A (10-10)-oriented surface of CaZnO2 (P3121) (6.3 Å thick film) was studied in hybrid DFT (HSE06), where its γ_surf equals 0.98 J/m².

The (110) surface of Sr2Au3Bi (Fmmm) was studied in DFT (r2SCAN), where its γ_surf equals 0.51 J/m².

A (011)-oriented surface of ZrTcN3 (Cmcm) was studied in DFT (r2SCAN) (remark: perhaps lowered by a distortion), where its γ_surf equals 1.15 J/m².

Within DFT (r2SCAN), a (111)-oriented surface of half-Heusler ZrPtSn is found to have a γ_surf of 1.71 J/m².

Within DFT (r2SCAN), a (211)-oriented surface of Ca3ZnO (Pm-3m) is found to have a γ_surf of 0.80 J/m².

Within r2SCAN+rVV10, a (211)-oriented surface of Pt6CuPb (Fm-3m) is found to have a γ_surf of 1.77 J/m².

The (001) surface of Ba2P2TeO9 (P-1) (ending in Te over O) was studied in DFT (r2SCAN), where its γ_surf equals 0.55 J/m².

The (100) surface of Cu3Al (Pmmn) was studied in DFT (r2SCAN), where its γ_surf equals 1.52 J/m².

A (001)-oriented surface of Bi2(SO4)3 (C2/c) (Bi-terminated, with O beneath) was studied in DFT (r2SCAN), where its γ_surf equals 0.33 J/m².

Within DFT (r2SCAN), a (112)-oriented surface of RhIrP (P42/mmc) is found to have a γ_surf of 1.96 J/m².

Within DFT (r2SCAN), a (111)-oriented surface of (B4P5H20)(BF4) (P1) (remark: may be polar) is found to have a γ_surf of 0.38 J/m².

Within DFT (r2SCAN), a (11-20)-oriented surface of Ni2TiSi (P63/mmc) (spin polarisation off) is found to have a γ_surf of 2.45 J/m².

Within DFT (r2SCAN), a (100)-oriented surface of NiFeV4O12 (C2) is found to have a γ_surf of 0.58 J/m².

Within HSE12s, a (100)-oriented surface of MgLa2 (Cmcm) (7.6 Å thick film) (remark: doubtful: it includes the strain energy of another functional's geometry) is found to have a γ_surf of 0.80 J/m².

A (102)-oriented surface of BeIn2SiN4 (I-4) was studied in DFT (r2SCAN), where its γ_surf equals 1.90 J/m².

Within DFT (r2SCAN), a (110)-oriented surface of CoNiGa2 (P4/mmm) is found to have a γ_surf of 1.40 J/m².